DFT results

Crystal & Space group & Case & Functional & Remark & Result \\
\hline
orthorhombic ScBiO4 & Cmmm & point defect Mg_Sc & r2SCAN with HSE06 band edges & further charges may be stable & number of unpaired electrons in the 0 charge state 1; number of unpaired electrons in the -1 charge state 0.00 \\
rhombohedral Au3Pt2(10-11) slab & R-3m & 9.8 Å film & SG4 & - & workfunction 5.3 eV \\
Rb2CuNiCl6 & I4/mmm & - & r2SCAN+U & - & ab-plane effective electron mass 2.5 m0; electron effective mass along c 14 m0 \\
Ca3AuN & Pm-3m & (100) surface, ending in Ca2N over CaAu & r2SCAN meta-GGA & - & workfunction 2.9 eV \\
monoclinic AlGa4In & C2/m & - & r2SCAN meta-GGA & - & absorptive part of the interband relative permittivity at 0.5 eV 137; absorptive part of the interband relative permittivity at 0.75 eV 89; absorptive part of the interband relative permittivity at 1 eV 55; absorptive part of the interband relative permittivity at 1.25 eV 38; absorptive part of the interband relative permittivity at 1.5 eV 34; absorptive part of the interband relative permittivity at 2 eV 26 \\
trigonal Tl6O2Se & P31m & - & r2SCAN+rVV10 & - & energy above the convex hull 38 meV/atom; E_coh 3.06 eV atom⁻¹; density ρ 9.64 g/cc; energy of formation including the spin-orbit interaction -0.484 eV atom⁻¹ \\
orthorhombic Ir6MnSc5 & Immm & - & r2SCAN meta-GGA & - & Mn local moment 4.06 μ_B \\
amorphous La0.8Al0.2O1.29N0.14 on GaN & - & - & r2SCAN with hybrid band edges & a learned potential made the glass & valence band offset (barrier for holes) -0.653 eV \\